First-principles data

We ran r²SCAN+rVV10 on MgIn2Te4 (I-4) (at 300 K) and found that its phonon thermal conductivity along the a axis is 2.6 W m-1 K-1, its κ_L along b is 2.6 W m-1 K-1 and its phonon thermal conductivity parallel to c is 3.2 W m-1 K-1.

When BaCrAsO₆ (P312) (T = 300 K) is calculated with r²SCAN+U, the phonon thermal conductivity is 4.9 W m-1 K-1, the phonon thermal conductivity of the isotopically pure crystal is 4.9 W m-1 K-1, the lattice thermal conductivity κ_L for 100 nm grains is 3.7 W m-1 K-1, the lattice thermal diffusivity is 2.2 mm²/s, the volumetric specific heat at constant volume is 2.23 MJ/(m³ K) and the mode-heat-capacity-weighted average anharmonic linewidth as a percentage of frequency is 2.4.

We ran r²SCAN+U on Ca₃Mo₂O₇ (Cc) (T = 300 K) and found that its phonon thermal conductivity is 5.0 W m-1 K-1, its phonon thermal conductivity of the isotopically pure crystal is 5.0 W m-1 K-1, its lattice thermal conductivity κ_L for 100 nm grains is 3.5 W m-1 K-1, its lattice thermal diffusivity is 1.9 mm²/s, its volumetric specific heat at constant volume is 2.60 MJ/(m³ K) and its mode-heat-capacity-weighted average anharmonic linewidth as a percentage of frequency is 1.9.

We ran r²SCAN+rVV10 on V₂Se₉ (C2/c) (T = 300 K) and found that its phonon thermal conductivity is 1.4 W m-1 K-1, its phonon thermal conductivity of the isotopically pure crystal is 1.5 W m-1 K-1, its lattice thermal conductivity κ_L for 100 nm grains is 1.1 W m-1 K-1, its lattice thermal diffusivity is 0.92 mm²/s, its volumetric specific heat at constant volume is 1.57 MJ/(m³ K) and its mode-heat-capacity-weighted average anharmonic linewidth as a percentage of frequency is 2.2.

We ran r2SCAN on Ca₃Ga₂N₄ (C2/c) (T = 300 K) and found that its phonon thermal conductivity is 4.7 W m-1 K-1, its phonon thermal conductivity of the isotopically pure crystal is 4.8 W m-1 K-1, its lattice thermal conductivity κ_L for 100 nm grains is 3.4 W m-1 K-1, its lattice thermal diffusivity is 1.9 mm²/s, its volumetric specific heat at constant volume is 2.44 MJ/(m³ K) and its mode-heat-capacity-weighted average anharmonic linewidth as a percentage of frequency is 2.3.

We ran r²SCAN+rVV10 on Mo2TeSe3 (P3m1) (at 600 K) and found that its phonon thermal conductivity is 13 W m-1 K-1, its phonon thermal conductivity of the isotopically pure crystal is 13 W m-1 K-1, its lattice thermal conductivity κ_L for 100 nm grains is 7.7 W m-1 K-1, its lattice thermal diffusivity is 6.9 mm²/s, its volumetric specific heat at constant volume is 1.86 MJ/(m³ K) and its mode-heat-capacity-weighted average anharmonic linewidth as a percentage of frequency is 0.75.

We ran r²SCAN+rVV10 on CrAsS3 (Pnma) (at 600 K) and found that its phonon thermal conductivity is 3.1 W m-1 K-1, its phonon thermal conductivity of the isotopically pure crystal is 3.1 W m-1 K-1, its lattice thermal conductivity κ_L for 100 nm grains is 2.6 W m-1 K-1, its lattice thermal diffusivity is 1.5 mm²/s, its volumetric specific heat at constant volume is 2.07 MJ/(m³ K) and its mode-heat-capacity-weighted average anharmonic linewidth as a percentage of frequency is 2.7.

We ran r2SCAN on CuSnSbS4 (Imma) (at 300 K) (remark: metallic, and in good metals electrons carry most of the heat; the lattice part leaves out scattering by electrons, so may be too high) and found that its phonon thermal conductivity is 2.0 W m-1 K-1, its phonon thermal conductivity of the isotopically pure crystal is 2.0 W m-1 K-1, its lattice thermal conductivity κ_L for 100 nm grains is 1.4 W m-1 K-1, its lattice thermal diffusivity is 1.2 mm²/s, its volumetric specific heat at constant volume is 1.77 MJ/(m³ K) and its mode-heat-capacity-weighted average anharmonic linewidth as a percentage of frequency is 5.0.

When YMn₂O₅ (Pbam) (T = 300 K) is calculated with r²SCAN+U, the phonon thermal conductivity is 11 W m-1 K-1, the phonon thermal conductivity of the isotopically pure crystal is 11 W m-1 K-1, the lattice thermal conductivity κ_L for 100 nm grains is 6.4 W m-1 K-1, the lattice thermal diffusivity is 3.9 mm²/s, the volumetric specific heat at constant volume is 2.79 MJ/(m³ K) and the mode-heat-capacity-weighted average anharmonic linewidth as a percentage of frequency is 1.0.

When half-Heusler TiPtSn (F4̄3m) (T = 300 K) is calculated with r2SCAN, the phonon thermal conductivity is 19 W m-1 K-1, the phonon thermal conductivity of the isotopically pure crystal is 19 W m-1 K-1, the lattice thermal conductivity κ_L for 100 nm grains is 7.9 W m-1 K-1, the lattice thermal diffusivity is 9.4 mm²/s, the volumetric specific heat at constant volume is 1.97 MJ/(m³ K) and the mode-heat-capacity-weighted average anharmonic linewidth as a percentage of frequency is 0.55.

When Yb₄OCl₆ (P6₃mc) (T = 300 K) is calculated with r2SCAN, the phonon thermal conductivity is 0.57 W m-1 K-1, the phonon thermal conductivity of the isotopically pure crystal is 0.58 W m-1 K-1, the lattice thermal conductivity κ_L for 100 nm grains is 0.49 W m-1 K-1, the lattice thermal diffusivity is 0.32 mm²/s, the volumetric specific heat at constant volume is 1.77 MJ/(m³ K) and the mode-heat-capacity-weighted average anharmonic linewidth as a percentage of frequency is 7.2.

We ran r²SCAN+rVV10 on BaSrMgP2 (Cmc21) (at 300 K) and found that its phonon thermal conductivity is 3.3 W m-1 K-1, its phonon thermal conductivity of the isotopically pure crystal is 3.3 W m-1 K-1, its lattice thermal conductivity κ_L for 100 nm grains is 2.1 W m-1 K-1, its lattice thermal diffusivity is 2.4 mm²/s, its volumetric specific heat at constant volume is 1.37 MJ/(m³ K) and its mode-heat-capacity-weighted average anharmonic linewidth as a percentage of frequency is 1.5.

When SrSnB₂S₆ (R3̄) (T = 300 K) is calculated with r2SCAN, the phonon thermal conductivity along the a axis is 1.6 W m-1 K-1, the κ_L along b is 1.6 W m-1 K-1 and the phonon thermal conductivity parallel to c is 1.1 W m-1 K-1.

We ran r²SCAN+rVV10 on Cs₃NbSe₄ (Pnma) (T = 300 K) and found that its phonon thermal conductivity is 0.24 W m-1 K-1, its phonon thermal conductivity of the isotopically pure crystal is 0.24 W m-1 K-1, its lattice thermal conductivity κ_L for 100 nm grains is 0.23 W m-1 K-1, its lattice thermal diffusivity is 0.23 mm²/s, its volumetric specific heat at constant volume is 1.03 MJ/(m³ K) and its mode-heat-capacity-weighted average anharmonic linewidth as a percentage of frequency is 6.6.

When Sr₃InRhO₆ (R3̄c) (T = 300 K) is calculated with r2SCAN, the phonon thermal conductivity is 5.6 W m-1 K-1, the phonon thermal conductivity of the isotopically pure crystal is 5.6 W m-1 K-1, the lattice thermal conductivity κ_L for 100 nm grains is 4.0 W m-1 K-1, the lattice thermal diffusivity is 2.3 mm²/s, the volumetric specific heat at constant volume is 2.48 MJ/(m³ K) and the mode-heat-capacity-weighted average anharmonic linewidth as a percentage of frequency is 1.9.

We ran r2SCAN on Cu2HgSiSe4 (Pmn21) (at 300 K) and found that its phonon thermal conductivity is 1.1 W m-1 K-1, its phonon thermal conductivity of the isotopically pure crystal is 1.1 W m-1 K-1, its lattice thermal conductivity κ_L for 100 nm grains is 0.69 W m-1 K-1, its lattice thermal diffusivity is 0.65 mm²/s, its volumetric specific heat at constant volume is 1.72 MJ/(m³ K) and its mode-heat-capacity-weighted average anharmonic linewidth as a percentage of frequency is 4.2.

We ran r²SCAN+U on La₂CoFeO₆ (R3̄) (T = 300 K) and found that its phonon thermal conductivity along the a axis is 3.1 W m-1 K-1, its κ_L along b is 3.1 W m-1 K-1 and its phonon thermal conductivity parallel to c is 3.6 W m-1 K-1.

When Ca₂MnWO₆ (P2₁/c) (T = 300 K) is calculated with r²SCAN+U, the phonon thermal conductivity is 3.7 W m-1 K-1, the phonon thermal conductivity of the isotopically pure crystal is 3.7 W m-1 K-1, the lattice thermal conductivity κ_L for 100 nm grains is 2.9 W m-1 K-1, the lattice thermal diffusivity is 1.4 mm²/s, the volumetric specific heat at constant volume is 2.72 MJ/(m³ K) and the mode-heat-capacity-weighted average anharmonic linewidth as a percentage of frequency is 2.9.

When Fe2Se3 (C2/m) (at 300 K) is calculated with r2SCAN, the phonon thermal conductivity is 0.95 W m-1 K-1, the phonon thermal conductivity of the isotopically pure crystal is 0.95 W m-1 K-1, the lattice thermal conductivity κ_L for 100 nm grains is 0.86 W m-1 K-1, the lattice thermal diffusivity is 0.47 mm²/s, the volumetric specific heat at constant volume is 2.02 MJ/(m³ K) and the mode-heat-capacity-weighted average anharmonic linewidth as a percentage of frequency is 6.2.

When SrCdAsH (P6₃mc) (T = 300 K) is calculated with r2SCAN, the phonon thermal conductivity along the a axis is 3.5 W m-1 K-1, the κ_L along b is 3.5 W m-1 K-1 and the phonon thermal conductivity parallel to c is 2.3 W m-1 K-1.

We ran r2SCAN on MgNb₂O₆ (P2₁/c) (T = 600 K) and found that its phonon thermal conductivity along the a axis is 3.3 W m-1 K-1, its κ_L along b is 2.4 W m-1 K-1 and its phonon thermal conductivity parallel to c is 2.9 W m-1 K-1.

When RbTbSe2 (R-3m) (at 600 K) is calculated with r²SCAN+rVV10, the phonon thermal conductivity along the a axis is 1.9 W m-1 K-1, the κ_L along b is 1.9 W m-1 K-1 and the phonon thermal conductivity parallel to c is 1.1 W m-1 K-1.

We ran r²SCAN+rVV10 on defect chalcopyrite CdGa₂Te₄ (I4̄) (T = 300 K) and found that its phonon thermal conductivity is 3.5 W m-1 K-1, its phonon thermal conductivity of the isotopically pure crystal is 3.5 W m-1 K-1, its lattice thermal conductivity κ_L for 100 nm grains is 1.9 W m-1 K-1, its lattice thermal diffusivity is 2.8 mm²/s, its volumetric specific heat at constant volume is 1.25 MJ/(m³ K) and its mode-heat-capacity-weighted average anharmonic linewidth as a percentage of frequency is 1.0.

We ran r²SCAN+U on MnTiGeO6 (P42nm) (at 600 K) and found that its phonon thermal conductivity is 8.4 W m-1 K-1, its phonon thermal conductivity of the isotopically pure crystal is 8.5 W m-1 K-1, its lattice thermal conductivity κ_L for 100 nm grains is 6.4 W m-1 K-1, its lattice thermal diffusivity is 2.2 mm²/s, its volumetric specific heat at constant volume is 3.87 MJ/(m³ K) and its mode-heat-capacity-weighted average anharmonic linewidth as a percentage of frequency is 3.3.